monoclinic F2 H1 P1 S1 (P2_1/c)
functional: r2SCAN+rVV10
stiffness matrix element C44: 3.6 GPa
stiffness matrix element C55: 9.2 GPa
stiffness matrix element C66: 9.6 GPa
stiffness matrix element C15: -4.2 GPa
stiffness matrix element C25: -0.3 GPa
stiffness matrix element C35: 1.5 GPa

tetragonal Cu8 Pd1 (I4/mmm)
functional: r2SCAN
stiffness matrix element C11: 262 GPa
stiffness matrix element C12: 92.7 GPa
stiffness matrix element C13: 147 GPa
stiffness matrix element C33: 206 GPa
stiffness matrix element C44: 93.4 GPa
stiffness matrix element C66: 30.8 GPa

rhombohedral In1 S6 Ti3 (R-3)
functional: r2SCAN
stiffness matrix element C11: 115 GPa
stiffness matrix element C12: 23.8 GPa
stiffness matrix element C13: 7.6 GPa
stiffness matrix element C33: 29.5 GPa
stiffness matrix element C44: 7.3 GPa
stiffness matrix element C14: -0.1 GPa

monoclinic Cr1 Fe3 O16 V4 (C2)
functional: r2SCAN+U
stiffness matrix element C46: 1.4 GPa

monoclinic C13H9AgN4O3 (Cc)
functional: r2SCAN+rVV10
stiffness matrix element C46: 5.6 GPa

AgBi2RuO8 (Cmmm)
functional: r2SCAN
stiffness matrix element C44: 26.1 GPa
stiffness matrix element C55: 55.5 GPa
stiffness matrix element C66: 27.1 GPa

monoclinic Cl4 Fr1 O1 V1 (C2)
functional: r2SCAN+U+rVV10
stiffness matrix element C44: 11.7 GPa
stiffness matrix element C55: 8.2 GPa
stiffness matrix element C66: 6.6 GPa
stiffness matrix element C15: 7.1 GPa
stiffness matrix element C25: -1.8 GPa
stiffness matrix element C35: -3.9 GPa

orthorhombic Pt1 Rh2 (Pnma)
functional: r2SCAN
stiffness matrix element C44: 159 GPa
stiffness matrix element C55: 104 GPa
stiffness matrix element C66: 160 GPa

monoclinic AgC5O3NH4S (C2)
functional: r2SCAN+rVV10
stiffness matrix element C44: 7.3 GPa
stiffness matrix element C55: 22.1 GPa
stiffness matrix element C66: 3.0 GPa
stiffness matrix element C15: -34.5 GPa
stiffness matrix element C25: -9.0 GPa
stiffness matrix element C35: -8.1 GPa

orthorhombic Cu1 O5 Se1 (P2_12_12_1)
functional: r2SCAN
stiffness matrix element C11: 15.6 GPa
stiffness matrix element C12: 15.3 GPa
stiffness matrix element C13: 11.2 GPa
stiffness matrix element C22: 23.7 GPa
stiffness matrix element C23: 12.0 GPa
stiffness matrix element C33: 36.9 GPa

monoclinic Hf1 Nb1 Ni1 Si2 (C2/m)
functional: r2SCAN
stiffness matrix element C11: 343 GPa
stiffness matrix element C12: 137 GPa
stiffness matrix element C13: 108 GPa
stiffness matrix element C22: 288 GPa
stiffness matrix element C23: 148 GPa
stiffness matrix element C33: 325 GPa

cubic Ba6 Ge2 N1 O1 (Fm-3m)
functional: r2SCAN+rVV10
stiffness matrix element C11: 81.7 GPa
stiffness matrix element C12: 22.3 GPa
stiffness matrix element C44: 21.3 GPa

Ag3Sn (Fm-3m)
functional: r2SCAN
remark: elastically unstable
stiffness matrix element C11: 85.6 GPa
stiffness matrix element C12: 87.9 GPa
stiffness matrix element C44: 44.1 GPa

tetragonal Ba1 Ca3 Mg4 (P4/mmm)
functional: r2SCAN
stiffness matrix element C11: 50.5 GPa
stiffness matrix element C12: 0.4 GPa
stiffness matrix element C13: 17.3 GPa
stiffness matrix element C33: 32.1 GPa
stiffness matrix element C44: 20.5 GPa
stiffness matrix element C66: 4.3 GPa

triclinic Ba1 F12 Rh2 (P-1)
functional: r2SCAN+rVV10
stiffness matrix element C45: 3.0 GPa
stiffness matrix element C46: -1.3 GPa
stiffness matrix element C56: -1.4 GPa

monoclinic C14H12CdO8S (P2/c)
functional: r2SCAN+rVV10
stiffness matrix element C44: 6.8 GPa
stiffness matrix element C55: 13.0 GPa
stiffness matrix element C66: 3.7 GPa
stiffness matrix element C15: -5.7 GPa
stiffness matrix element C25: 1.7 GPa
stiffness matrix element C35: -9.2 GPa